Simulation summary

TmNiB4 in Pbam was studied in r²SCAN (remark: metallic, and in good metals electrons carry most of the heat), where its K/G equals 1.34, its speed of longitudinal sound waves equals 7.25 km s⁻¹, its shear wave velocity equals 4.44 km s⁻¹, its average sound speed v_avg equals 4.90 km s⁻¹, its θ_D equals 693 K and its κ_ph,min equals 2.0 W/m·K. Within r²SCAN, Ba3Pd2Ga2 in Immm is found to have an a-axis length of 4.459 angstrom, a cell parameter along the b axis of 5.000 angstrom, a length of lattice vector c of 18.99 angstrom, a ρ of 5.995 g/cm^3, an average distance from each atom to its closest neighbor of 2.934 angstrom and a shortest interatomic distance d_min of 2.560 angstrom.